Computed values

SrLa2S2F4 (No. 139), point defect Va_F / DD-RSH-CAM / (+/0) CTL above the VBM 3.50 eV / (+/0) CTL below the CBM 0.04 eV
monoclinic HfO2 (P21/c), La on Hf's site next to interstitial F / HSE06 hybrid DFT (remark: the host may rearrange around La_Hf–F_i(+1); a lower state of La_Hf–F_i(+1) may be missing; the host may rearrange around La_Hf–F_i(0)) / (+/0) CTL above the VBM 0.44 eV / (+/0) CTL below the CBM 5.25 eV
BiCuS2 (No. 62), point defect Va_Cu / r2SCAN+rVV10 with HSE06 band edges / (0/-) CTL above the VBM 0.06 eV / (0/-) CTL below the CBM 1.24 eV
Pb2O3 (P21/c), O vacancy, site 4e at 0.37 0.13 0.76 / r2SCAN with HSE06 band edges (remark: further charges may be stable) / (0/2-) CTL above the VBM 1.82 eV / (0/2-) CTL below the CBM 0.17 eV
CsSm(CO3)2 (C2/c), Cl on O's site, site 8f at 0.09 0.38 0.1 / HSE06 hybrid DFT (remark: 4f levels left out) / (+/0) CTL above the VBM 3.53 eV / (+/0) CTL below the CBM 2.51 eV / (0/-) CTL above the VBM 3.71 eV / (0/-) CTL below the CBM 2.33 eV
luzonite-type In0.25Ga0.75N, point defect Va_N / HSE06 hybrid DFT / (3+/2+) CTL above the VBM 0.22 eV / (3+/2+) CTL below the CBM 1.92 eV / (2+/+) CTL above the VBM 0.29 eV / (2+/+) CTL below the CBM 1.85 eV / (+/0) CTL above the VBM 2.13 eV / (+/0) CTL below the CBM 0.02 eV
NbS3-I (P-1), F on S's site, site 2i at 0.04 0.13 0.84 / r2SCAN+rVV10 with HSE06 band edges / (+/0) CTL above the VBM 0.43 eV / (+/0) CTL below the CBM 0.66 eV / (0/-) CTL above the VBM 0.78 eV / (0/-) CTL below the CBM 0.31 eV
Zn2OS (No. 122), point defect Va_S / r2SCAN with HSE06 band edges (remark: further charges may be stable) / (2+/0) CTL above the VBM 1.87 eV / (2+/0) CTL below the CBM 0.68 eV